DFT results

Within r2SCAN, the LaMnNiGe2 (103) surface in I-4m2 (a half layer of Mn termination above Ni) is found to have a work function φ of 3.54 eV.

the a-La0.7B0.3O1.09N0.27/4H-SiC interface was studied in r2SCAN (remark: a learned potential made the glass), where its density of the insulating layer equals 5.393 g/cm³ and its gate dielectric optical permittivity ε_opt equals 4.096.

In3NAs2 in P3m1 (in the unit cell of In3NP2) was studied in LDA, where its electronic DOS in a window of about ±0.4 eV centered on the Fermi energy equals 0.096 states/eV per atom.

Within r2SCAN, Cu7PSe6 in P213 is found to have a P–Se nearest-neighbor distance of 2.21 angstrom and a Cu–Se nearest-neighbor distance of 2.25 angstrom.

Within r2SCAN, a (100)-oriented surface of lithium azide (LiN3) in C2/m (N termination above LiN) is found to have a calculated forbidden gap width at the crystal surface of 4.03 eV.

Within BEEF-vdW, on RPBE's structures, the face-centered cubic lanthanum (100) surface is found to have a H adsorption energy (BEEF-vdW) of -0.64 eV, a ΔE_CO* (BEEF-vdW) of -2.81 eV and a difference in adsorption energies (H minus CO) at the BEEF-vdW level of 2.17 eV.

Within r²SCAN+rVV10, the Ba2Nb5O9(001) [P4/mmm]/CoSi(100) [P213] interface is found to have a work of separation of 2.08 J m-2, a minimum interfacial distance of 1.86 angstrom and a contact potential of -1.02 eV.

Within r2SCAN, Rb2KRhF6 in Fm-3m is found to have a bulk/shear modulus ratio of 2.55, a P-wave velocity V_P of 4.02 km s⁻¹, a transverse speed of sound of 2.04 km s⁻¹, an average elastic wave velocity v_m of 2.29 km s⁻¹, a Debye temperature of 262 K and a lower limit of lattice thermal conductivity of 0.67 W/m·K.

Within MS1, Ba4CaBi2O2 in P4/mmm is found to have a mixing energy relative to Ba5Bi2O2 and Ca5Bi2O2 in the P4/mmm structure of -12.84 meV atom⁻¹.

PtSn2Se2 in P21/c (ISPIN = 1) was studied in r²SCAN+rVV10, where its calculated bandgap energy equals 0.40 eV.

Mg5RhCu in Cmcm was studied in r2SCAN, where its electric field gradient V_zz at Rh equals -3.50 ×10²¹ V/m², its asymmetry parameter of the electric field gradient at Rh equals 0.95, its electric field gradient V_zz at Cu equals 2.21 ×10²¹ V/m², its asymmetry parameter of the electric field gradient at Cu equals 0.46, its absolute value of eQV_zz/h at the copper nucleus equals 11.8 MHz and its highest-frequency Cu NQR line equals 6.08 MHz.

non-crystalline Hf₀.₃₉Zr₀.₃₆La₀.₂₅O₀.₉₃₈N₀.₆₂₅ was studied in r²SCAN+rVV10 (remark: a learned potential made the glass), where its harmonic phonon specific heat at 500 K equals 0.360 J g⁻¹ K⁻¹ and its harmonic phonon specific heat at 600 K equals 0.370 J g⁻¹ K⁻¹.

Within r²SCAN+U, Li6Ni3Fe5CrO15 in C2/c is found to have a formation energy from the elements of -1.86 eV/atom.

CsKSn2Bi2 in P3m1 was studied in r²SCAN+rVV10, where its m_e* in the ab plane equals 0.24 m₀ and its electron mass parallel to the c-axis equals 0.16 m₀.

ScZrNi in Pnma was studied in r2SCAN, where its wavelength of the dip in R(λ) equals 570 nm and its R at the reflectance dip equals 46 %.

Pb2OSe in I-42d was studied in r2SCAN, where its lowest zone-center optical phonon frequency (negative if imaginary) equals -138.4 cm-1.